Computed values

Crystal; Symmetry; Functional; Result
C10H9FN2O4; P-1; r²SCAN+rVV10; "average Bader charge of C 0.41 e; average Bader charge of H 0.10 e; average Bader charge of O -0.84 e; average Bader charge of N -0.46 e; average Bader charge of F -0.68 e"
intermetallic Li5Sn2; R-3m; DFT (r2SCAN); "average Bader charge of Li 0.85 e; average Bader charge of Sn -2.13 e"
HfRuIr2; P4/mmm; DFT (r2SCAN); "average Bader charge of Hf 1.83 e; average Bader charge of Ru -0.20 e; average Bader charge of Ir -0.81 e"
Ta3IrAl2C; Fd-3m; DFT (r2SCAN); "average Bader charge of Ta 1.13 e; average Bader charge of Ir -4.22 e; average Bader charge of Al 1.49 e; average Bader charge of C -2.13 e"
K4B2O5; C2/c; DFT (r2SCAN); "average Bader charge of K 0.84 e; average Bader charge of B 2.38 e; average Bader charge of O -1.63 e"
C14H20N2S2; P2_1/c; r²SCAN+rVV10; "average Bader charge of C 0.12 e; average Bader charge of H 0.02 e; average Bader charge of N -1.27 e; average Bader charge of S 0.29 e"
CsCePdCl6 (cesium cerium palladium chloride); C2; r²SCAN+U; "average Bader charge of Cs 0.91 e; average Bader charge of Ce 2.09 e; average Bader charge of Pd 0.68 e; average Bader charge of Cl -0.61 e"
ZrMn3B2 (zirconium manganese boride); P6/mmm; DFT (r2SCAN); "average Bader charge of Zr 1.57 e; average Bader charge of Mn 0.17 e; average Bader charge of B -1.04 e"
Sc2MgC (scandium magnesium carbide); R-3m; DFT (r2SCAN); "average Bader charge of Sc 1.50 e; average Bader charge of Mg -0.69 e; average Bader charge of C -2.31 e"
Ce2MnN3 (cerium manganese nitride); Immm; DFT (r2SCAN); "average Bader charge of Ce 1.88 e; average Bader charge of Mn 1.01 e; average Bader charge of N -1.59 e"
intermetallic Ti5IrZn4; P4/mmm; DFT (r2SCAN); "average Bader charge of Ti 1.20 e; average Bader charge of Ir -1.83 e; average Bader charge of Zn -1.04 e"
Cu2PtGa; Pmmn; DFT (r2SCAN); "average Bader charge of Cu 0.15 e; average Bader charge of Pt -0.91 e; average Bader charge of Ga 0.62 e"